Computed values

Formula  Functional  Remark  Film material's bulk static relative permittivity normal to the interface  Bulk high-frequency dielectric constant of the film material along the film normal
film of hexagonal AlN (10-10) on cubic RuAl (100)  r2SCAN+rVV10  this method missed its lab check  7.74  4.19
film of HfO$_{2}$ (010) (Pbca) on bcc Mo (100)  r2SCAN+rVV10  this method missed its lab check  22.4  4.88